## SrMoO4(001) with a SiS2(010) overlayer
r2SCAN+rVV10 results
work of separation: 0.39 J/m²
shortest distance across: 3.10 Å
interface dipole: -0.42 eV

## Gd2O3(110) with a ZnSe2(110) overlayer
r2SCAN+rVV10 results
work of separation: 0.80 J/m²
shortest distance across: 1.85 Å
interface dipole: 1.65 eV

## Fm-3m Ag(110) on R3c Ag3AsS3(11-20)
r2SCAN+rVV10 results
remark: this method failed a lab check: work of separation
work of separation: 1.33 J/m²

## Sm2O2Te(101) with a ZrCl2(0001) overlayer
r2SCAN+rVV10 results
work of separation: 0.35 J/m²
shortest distance across: 3.04 Å
interface dipole: 0.43 eV

## R-3c Ti2O3(0001) on P-3m1 HfTe2(0001)
r2SCAN+rVV10 results
work of separation: 0.75 J/m²
shortest distance across: 2.68 Å
contact potential: -0.12 eV

## Pb(111)/Si-terminated Ti3SiC2(0001) (312 MAX structure) stack
r2SCAN+rVV10 results
work of separation: 1.28 J/m²
work of adhesion (at most twice the metal's surface energy): 0.93 J/m²
contact angle: 0 degrees
spacing: 2.53 Å

## Fm-3m NbN(100) on P21/m MoTe2(001)
r2SCAN+rVV10 results
work of separation: 1.11 J/m²
shortest distance across: 2.84 Å
contact potential: -1.58 eV

## F-43m CuBr(100) on C2/m Al2O3(100)
r2SCAN+rVV10 results
work of separation: 0.359 J/m²
shortest distance across: 2.41 Å
interface dipole: 0.477 eV

## Fm-3m HoS(100) on R32 Ni3Se2(10-11)
r2SCAN+rVV10 results
work of separation: 1.51 J/m²
shortest distance across: 2.62 Å
contact potential: -2.19 eV

## Mo(110)/Ta-terminated TaN(10−12) (tungsten carbide structure) stack
r2SCAN+rVV10 results
work of separation: 4.57 J/m²
work of adhesion (at most twice the metal's surface energy): 4.57 J/m²
contact angle: 69 degrees
spacing: 2.08 Å

## AlSb(111)B with a Ca2AsI(0001) overlayer
r2SCAN+rVV10 results
work of separation: 0.31 J/m²
shortest distance across: 2.77 Å
interface dipole: -0.29 eV

## Ag2O(110) with a LaCu2(10-10) overlayer
r2SCAN+rVV10 results
remark: this method failed a lab check: work of separation
work of separation: 4.80 J/m²